First-principles data

Q: What does r2SCAN meta-GGA give for InZr4N2S (No. 187)?
A: The nearest-neighbour Zr–N distance is 2.26 angstrom, the nearest-neighbour Zr–S distance is 2.65 angstrom and the nearest-neighbour In–Zr distance is 3.14 angstrom.

Q: What does r2SCAN meta-GGA give for Sc6Ge2PSe3 (C2/m)?
A: The nearest-neighbour Sc–P distance is 2.65 angstrom, the nearest-neighbour Sc–Ge distance is 2.66 angstrom and the nearest-neighbour Sc–Se distance is 2.77 angstrom.

Task: estimate the r2SCAN meta-GGA result for Sc4TaFe19P12 (No. 6).
Answer: nearest-neighbour Fe–P distance 2.16 angstrom, nearest-neighbour Ta–P distance 2.52 angstrom and nearest-neighbour Sc–P distance 2.72 angstrom

Task: estimate the r2SCAN meta-GGA result for LaRh6GeAs3 (No. 187).
Answer: nearest-neighbour Rh–As distance 2.46 angstrom, nearest-neighbour Rh–Ge distance 2.51 angstrom and nearest-neighbour La–As distance 3.09 angstrom

Q: What does r2SCAN meta-GGA give for CrRh6Ir2 (No. 12)?
A: The nearest-neighbour Cr–Rh distance is 2.63 angstrom, the nearest-neighbour Rh–Ir distance is 2.66 angstrom and the nearest-neighbour Rh–Rh distance is 2.66 angstrom.

Q: What does r²SCAN+rVV10 give for Ni2FeSe3 (No. 11)?
A: The nearest-neighbour Ni–Se distance is 2.32 angstrom and the nearest-neighbour Fe–Se distance is 2.39 angstrom.

Task: estimate the r2SCAN meta-GGA result for BaIn8 (I4/mmm).
Answer: nearest-neighbour In–In distance 3.06 angstrom and nearest-neighbour Ba–In distance 3.56 angstrom

Task: estimate the r2SCAN meta-GGA result for cubic Laves phase LaAl2 (Fd-3m).
Answer: nearest-neighbour Al–Al distance 2.88 angstrom and nearest-neighbour La–Al distance 3.37 angstrom

Q: What does r2SCAN meta-GGA give for Mg4AgIn2 (No. 65)?
A: The nearest-neighbour Mg–Ag distance is 2.90 angstrom and the nearest-neighbour Mg–In distance is 2.95 angstrom.

Task: estimate the r2SCAN meta-GGA result for LaYBC2 (I4mm).
Answer: nearest-neighbour B–C distance 1.47 angstrom, nearest-neighbour Y–C distance 2.34 angstrom and nearest-neighbour La–C distance 2.53 angstrom

Task: estimate the r2SCAN meta-GGA result for NbV3C2 (No. 74).
Answer: nearest-neighbour V–C distance 1.99 angstrom and nearest-neighbour Nb–C distance 2.13 angstrom

Task: estimate the r2SCAN meta-GGA result for dipotassium cyanurate (K2C3O3N3H) (No. 63).
Answer: nearest-neighbour N–H distance 1.02 angstrom, nearest-neighbour C–O distance 1.26 angstrom, nearest-neighbour C–N distance 1.34 angstrom and nearest-neighbour K–O distance 2.78 angstrom

Task: estimate the r2SCAN meta-GGA result for Ca2Cu3AgSb4 (No. 115).
Answer: nearest-neighbour Cu–Sb distance 2.51 angstrom, nearest-neighbour Ag–Sb distance 2.75 angstrom and nearest-neighbour Ca–Sb distance 3.34 angstrom

Task: estimate the r2SCAN meta-GGA result for Zr4Ir2N (No. 227).
Answer: nearest-neighbour Zr–N distance 2.31 angstrom and nearest-neighbour Zr–Ir distance 2.75 angstrom

Q: What does r2SCAN meta-GGA give for Cs3BaMg2H9 (No. 164)?
A: The nearest-neighbour Mg–H distance is 1.96 angstrom, the nearest-neighbour Ba–H distance is 2.57 angstrom and the nearest-neighbour Cs–H distance is 3.09 angstrom.

Q: What does r2SCAN meta-GGA give for Hf5Co2Ir (No. 140)?
A: The nearest-neighbour Co–Co distance is 2.39 angstrom, the nearest-neighbour Hf–Co distance is 2.55 angstrom and the nearest-neighbour Hf–Ir distance is 2.79 angstrom.

Task: estimate the r2SCAN meta-GGA result for Pd8BiAs2 (No. 2).
Answer: nearest-neighbour Pd–As distance 2.45 angstrom and nearest-neighbour Pd–Bi distance 2.78 angstrom

Q: What does r²SCAN+U+rVV10 give for CuPdCl4 (No. 12)?
A: The nearest-neighbour Cu–Cl distance is 2.26 angstrom and the nearest-neighbour Pd–Cl distance is 2.30 angstrom.

Q: What does r2SCAN meta-GGA give for MgGaAlO4 (No. 91)?
A: The nearest-neighbour Al–O distance is 1.92 angstrom, the nearest-neighbour Mg–O distance is 1.95 angstrom and the nearest-neighbour Ga–O distance is 1.99 angstrom.

Q: What does r²SCAN+rVV10 give for Cu2MgSiTe3S (No. 8)?
A: The nearest-neighbour Si–S distance is 2.18 angstrom, the nearest-neighbour Cu–S distance is 2.28 angstrom, the nearest-neighbour Mg–S distance is 2.48 angstrom and the nearest-neighbour Si–Te distance is 2.52 angstrom.

Q: What does r²SCAN+rVV10 give for La4IrPtI2 (No. 10)?
A: The nearest-neighbour La–Ir distance is 2.83 angstrom, the nearest-neighbour La–Pt distance is 2.91 angstrom and the nearest-neighbour La–I distance is 3.51 angstrom.

Task: estimate the r²SCAN+rVV10 result for C19H15NO3S (P-1).
Answer: nearest-neighbour H–N distance 1.03 angstrom, nearest-neighbour C–H distance 1.08 angstrom, nearest-neighbour C–O distance 1.22 angstrom, nearest-neighbour C–N distance 1.35 angstrom, nearest-neighbour C–C distance 1.37 angstrom and nearest-neighbour C–S distance 1.75 angstrom

Task: estimate the r²SCAN+rVV10 result for K4Y3MnTe8 (No. 166).
Answer: nearest-neighbour Mn–Te distance 2.94 angstrom, nearest-neighbour Y–Te distance 3.08 angstrom and nearest-neighbour K–Te distance 3.44 angstrom

Task: estimate the r2SCAN meta-GGA result for SrNiCuAl5 (No. 44).
Answer: nearest-neighbour Ni–Al distance 2.28 angstrom, nearest-neighbour Cu–Al distance 2.36 angstrom and nearest-neighbour Sr–Cu distance 3.23 angstrom

Task: estimate the r²SCAN+U result for RbMoO(PO4)Cl (No. 129).
Answer: nearest-neighbour P–O distance 1.54 angstrom, nearest-neighbour Mo–O distance 1.66 angstrom, nearest-neighbour Mo–Cl distance 2.62 angstrom and nearest-neighbour Rb–O distance 3.09 angstrom

Q: What does r²SCAN+rVV10 give for Na2PaNpTe4 (P2/m)?
A: The nearest-neighbour Pa–Te distance is 3.13 angstrom, the nearest-neighbour Np–Te distance is 3.16 angstrom and the nearest-neighbour Na–Te distance is 3.20 angstrom.

Q: What does r2SCAN meta-GGA give for KNp3O9 (Pm)?
A: The nearest-neighbour Np–O distance is 1.89 angstrom and the nearest-neighbour K–O distance is 2.85 angstrom.

Task: estimate the r2SCAN meta-GGA result for Y3Rh4In (No. 166).
Answer: nearest-neighbour Y–Rh distance 2.81 angstrom and nearest-neighbour Rh–In distance 2.88 angstrom

Task: estimate the r2SCAN meta-GGA result for Sc3Fe2Zn (No. 123).
Answer: nearest-neighbour Fe–Fe distance 2.66 angstrom, nearest-neighbour Sc–Fe distance 2.72 angstrom and nearest-neighbour Sc–Zn distance 2.91 angstrom

Task: estimate the r²SCAN+rVV10 result for Ag2CuI3 (No. 36).
Answer: nearest-neighbour Cu–I distance 2.59 angstrom and nearest-neighbour Ag–I distance 2.82 angstrom

Q: What does r2SCAN meta-GGA give for CrRh5 (Cmmm)?
A: The nearest-neighbour Cr–Rh distance is 2.66 angstrom and the nearest-neighbour Rh–Rh distance is 2.66 angstrom.

Task: estimate the r2SCAN meta-GGA result for La2Au4Ga3Sn (P-4m2).
Answer: nearest-neighbour Au–Ga distance 2.51 angstrom, nearest-neighbour Au–Sn distance 2.72 angstrom and nearest-neighbour La–Ga distance 3.40 angstrom